crystal & symmetry & case & theory & result & experiment \\
\hline
2H-AlP & - & - & DFT-r2SCAN & vibrational contribution to the entropy at 50 K 1.8 J/(mol K); vibrational contribution to the entropy at 100 K 8.8 J/(mol K); vibrational contribution to the entropy at 200 K 25.8 J/(mol K); vibrational contribution to the entropy at 298 K 40.8 J/(mol K); vibrational contribution to the entropy at 600 K 72.0 J/(mol K); vibrational contribution to the entropy at 1000 K 96.8 J/(mol K) & AlP (F-43m): standard entropy = 11.3 cal/(mol K) (298 K) \\
Ba$_2$CoPtN & P4/mmm & in the Ca$_2$CoPtN lattice & PBEsol+DMFT & electronic heat capacity coefficient 39.525 mJ/(mol K²) & - \\
Na$_3$YF$_8$ & Immm & - & DFT-r2SCAN & formation energy relative to the convex hull 77 meV per atom; atomization energy per atom 4.12 eV/atom; total DOS at the Fermi energy 0.17 per eV per atom; γ$_{bare}$ 4.9 mJ/(mol K²); D$_{calc}$ 3.31 g/cm^3 & - \\
YCo4Ga & F-43m & -3% uniaxial strain along [001], other dimensions held & PBEsol+DMFT & electronic heat capacity coefficient 75.66 mJ/(mol K²) & - \\
AgCu$_2$Pt & P$\bar{6}$m2 & - & DFT-PBEsol & entropy (298.15 K) 150.52 J/(mol K) & - \\
LaScPt2Ga & I-4m2 & - & DFT-r2SCAN & formation energy relative to the convex hull 55 meV per atom; atomization energy per atom 5.59 eV/atom; total DOS at the Fermi energy 0.82 per eV per atom; γ$_{bare}$ 9.70 mJ/(mol K²); D$_{calc}$ 10.18 g/cm^3; heat of formation with spin-orbit effects included -1.142 eV/atom & - \\
Ca$_2$CuGa$_6$ & P$\bar{3}$m1 & - & DFT-r2SCAN & formation energy relative to the convex hull 81 meV per atom; atomization energy per atom 3.17 eV/atom; total DOS at the Fermi energy 0.40 per eV per atom; γ$_{bare}$ 8.46 mJ/(mol K²); D$_{calc}$ 5.52 g/cm^3 & - \\
C$_{32}$H$_{22}$CuN$_8$O$_4$S$_4$ & P1 & - & PBEsol+DMFT & electronic heat capacity coefficient 41.46 mJ/(mol K²) & - \\